Computed values

Within r²SCAN, Co₄NiRh (space group #2) is found to have a plasma frequency of 5.11 eV, an rms Fermi velocity ⟨v_F²⟩^(1/2) of 3.55 ×10⁵ m/s, a ρ0 × λ of 9.31 ×10⁻¹⁶ Ω m², a lowest free-carrier plasma energy of 4.65 eV, a plasma frequency along the direction where it is highest of 5.48 eV and a figure of merit ρλ along the optimal transport axis of 8.34 ×10⁻¹⁶ Ω m².